Computed values

We ran r2SCAN on La4B6O15 (C2/c, no. 15) and found that its electron effective mass is 5.30 m₀.

When Al22.8Y21.9O31.5N23.8 glass is calculated with r²SCAN+rVV10 (remark: a learned potential made the glass), the mass density (ρ) is 4.272 g/cm3, the modulus of elasticity in tension is 132.523 GPa, the average cation coordination number is 4.973, the bond length averaged over all bonds is 2.125 Å and the formation energy relative to the pure elements is -2.626 eV atom⁻¹.

When Nb2RuPtSn2 (I-42d) is calculated with r2SCAN, the average phonon frequency of the Nb atoms is 187 1/cm, the average phonon frequency of the Ru atoms is 195 1/cm, the average phonon frequency of the Pt atoms is 130 1/cm and the average phonon frequency of the Sn atoms is 155 1/cm.

When C18H18Cl2F4N2Pd (P-1, no. 2) is calculated with r²SCAN+rVV10, the average atomic basin volume of nitrogen from Bader analysis is 11.7 Å³, the average atomic basin volume of hydrogen from Bader analysis is 6.3 Å³, the average atomic basin volume of palladium from Bader analysis is 17.6 Å³, the average atomic basin volume of carbon from Bader analysis is 9.7 Å³, the average atomic basin volume of chlorine from Bader analysis is 33.1 Å³ and the average atomic basin volume of fluorine from Bader analysis is 15.9 Å³.

When Zn_Al in Ti6Al2N (P-3m1, no. 164) (substitution level 1/6) is calculated with BEEF-vdW, the D(E) averaged from about 0.4 eV below to about 0.4 eV above EF is 1.025 states/eV per atom.

When hole-type charge carriers in AuTe2I (Pmma, no. 51) is calculated with HSE06 with spin–orbit coupling, the Seebeck coefficient (1e+18 cm⁻³ doping, 600 K) is 14 uV/K, the Seebeck coefficient (1e+19 cm⁻³ doping, 600 K) is 17 uV/K, the Seebeck coefficient (1e+20 cm⁻³ doping, 600 K) is 37 uV/K and the Seebeck coefficient (1e+21 cm⁻³ doping, 600 K) is 33 uV/K.

We ran r2SCAN on BaZn2GaSn (I4mm, no. 107) and found that its N(EF) including spin-orbit coupling is 0.33 per eV per atom.

We ran r²SCAN+rVV10 on CuSbTe (C2/m) and found that its number of 5s electrons per tellurium atom in filled states is 1.9, its Te 5s-band center vs. EF (occupied states) is -11.95 eV, its number of 5p electrons per tellurium atom in filled states is 4.5 and its Te 5p-band center vs. EF (occupied states) is -3.55 eV.

We ran r²SCAN+U on ZnCoP2O7 (P21/c, no. 14) and found that its specific heat at constant volume at 298 K is 0.606 J g⁻¹ K⁻¹.

When Ca3Be2(HPO4)2(PO4)2·4H2O (P-1, no. 2) is calculated with r2SCAN, the frequency of the strongest IR mode is 3124 1/cm, the highest infrared intensity among the vibrational modes is 4266 km/mol, the ΣI_IR is 33644 km/mol and the maximum polar LO phonon wavenumber is 3514 1/cm.

When YScZn2Ga2 (P-3m1, no. 164) is calculated with r2SCAN, the formation enthalpy is -0.64 eV atom⁻¹.

When perovskite CsCdF3 is calculated with r2SCAN, the root-mean-square displacement of Cs along one axis at 0 K is 0.044 Å, the root-mean-square displacement of Cd along one axis at 0 K is 0.037 Å and the root-mean-square displacement of F along one axis at 0 K is 0.073 Å.